Simulation summary

r2SCAN+rVV10 predicts that C22H24N2NiO8 [P-1, no. 2] has a net magnetization of 0.04 μ_B/atom.

SG4 predicts that Ir1 Li2 Mg1 [I4/mmm, no. 139] (remark: doubtful: the k-mesh, or the interpolation on it, may be too coarse) has an electronic DOS in a window of about ±0.2 eV centered on the Fermi energy of 0.482 states/eV per atom and a Fermi velocity averaged over the Fermi surface of 4.425 10⁵ m/s.

r2SCAN+SOC gives electron transport in Cd1 S1 [R3m, no. 160] a Seebeck coefficient S at T = 600 K and doping concentration 1e+18 cm⁻³ of -354 uV/K, a Seebeck coefficient S at T = 600 K and doping concentration 1e+19 cm⁻³ of -170 uV/K and a Seebeck coefficient S at T = 600 K and doping concentration 1e+20 cm⁻³ of -54 uV/K.

r2SCAN+rVV10 predicts that CsRb2Ba2Br7 [Imm2] has a calculated band gap of 4.67 eV.

r2SCAN shifted to the HSE06 gap gives Hf2ON2 [P1] a long-wavelength refractive index of 2.47, a high-frequency relative permittivity of 6.10, a refractive index at 589 nm of 2.56, an optical anisotropy Δn in the long-wavelength limit of 0.027, a birefringence at 589 nm of 0.033 and an Abbe no. of 21.

r2SCAN+rVV10 gives Bi1 In1 Se5 W1 [P-1, no. 2] a cell volume per atom of 25.1 Å³/atom.

r2SCAN+rVV10 predicts that SiGe(110) (F-43m) with a BaTiO3(110) (P4mm) overlayer has a shortest interatomic distance across the interface of 1.69 Å.

r2SCAN+rVV10 gives Bi1 S5 Sb1 Sn2 [R3m, no. 160] a minimum optical phonon frequency ω_min at the Γ point (imaginary modes negative) of 26.12 cm-1.

r2SCAN+rVV10 predicts that C18H12Cl2N2O [P-1, no. 2] has a per-atom electron population of the occupied C(2p) states of 2.8, an occupied C 2p band center relative to the valence band maximum of -5.01 eV, a per-atom electron population of the occupied H(1s) states of 0.7, an occupied H 1s band center relative to the valence band maximum of -6.14 eV, a per-atom electron population of the occupied O(2p) states of 4.6 and an occupied O 2p band center relative to the valence band maximum of -3.13 eV.

r2SCAN predicts that Ni4Pt [Imma] has a Ni 3d partial density of states at the Fermi level per eV per Ni atom of 1.16 and a Pt 5d partial density of states at the Fermi level per eV per Pt atom of 0.57.

r2SCAN predicts that Ca2 Mg3 Rh2 [C2/m, no. 12] has an average partial charge on calcium by Bader partitioning of 1.29 e, an average partial charge on magnesium by Bader partitioning of 1.19 e and an average partial charge on rhodium by Bader partitioning of -3.08 e.

PET-OMat-S (machine-learned potential) gives Mg3Zn4S7 [R3m] a minimum optical phonon frequency ω_min at the Γ point (imaginary modes negative) of 35.67 cm-1, a lattice thermal conductivity at 300 K, averaged over x, y and z of 13.58 W m⁻¹ K⁻¹, a lattice contribution to the thermal conductivity normal to the c axis at 300 K of 15.05 W m⁻¹ K⁻¹, a lattice thermal conductivity κ_L along c at 300 K of 10.64 W m⁻¹ K⁻¹ and an isotopically pure lattice thermal conductivity κ_pure at 300 K, averaged over x, y and z of 14.07 W m⁻¹ K⁻¹.

r2SCAN gives Sr3Co4Sn4 [I-43m] an absorptive part of the interband relative permittivity at 0.5 eV of 46, an absorptive part of the interband relative permittivity at 0.75 eV of 37, an absorptive part of the interband relative permittivity at 1 eV of 37, an absorptive part of the interband relative permittivity at 1.25 eV of 27, an absorptive part of the interband relative permittivity at 1.5 eV of 24 and an absorptive part of the interband relative permittivity at 2 eV of 16.

LDA (VWN) gives ordered BaSe0.25Te0.75 [Cmmm, no. 65] (ε_biax = +1.6% in the (001) plane) a calculated direct gap E_g,dir of 1.513 eV.

r2SCAN predicts that As1 Ru1 Sb1 [Pmn21, no. 31] has a C44 of 132 GPa, a C55 of 119 GPa and a C66 of 63.3 GPa.

r2SCAN gives Al1 Ru2 Sc3 [P4/mmm, no. 123] a shear modulus of elasticity of 60.0 GPa, a Young's modulus of 154 GPa, a lateral contraction ratio ν of 0.28, a volumetric mass density of 5.79 g/cm³, a bulk modulus B of 118 GPa and a universal anisotropy of 0.12.